Simulation summary

## W3Mo4 intermetallic [C2/m]
EAM (force field) results
Hill shear modulus: 137.8 GPa
aggregate Young's modulus Y (VRH): 357.5 GPa
ν_VRH: 0.297
polycrystalline longitudinal sound velocity: 5.834 km/s
polycrystalline shear wave velocity: 3.136 km/s
Debye temperature from elastic constants: 415.1 K

## CaMnF4 [I4/mcm]
r2SCAN+U results
conduction-band effective mass: 0.57 m_0